{"formula": "MgZnSe2", "sg": "P3m1", "xc": "PBEsol", "unit-cell volume [Å³]": 195.1, "number of formula units Z": 2}
{"formula": "L10 NiCu", "xc": "r2SCAN", "unit cell volume [Å³]": 21.78, "number of formula units Z": 1, "volume per atom [Å³]": 10.89}
{"formula": "In3PAsBi", "sg": "Pm", "xc": "PW91", "unit cell volume [Å³]": 383.8, "number of atoms in the cell": 12}
{"formula": "Ti2MoZn", "sg": "Fm-3m", "xc": "PET-OMat-S (machine-learned potential)", "unit cell volume [Å³]": 251.2, "number of formula units Z": 4}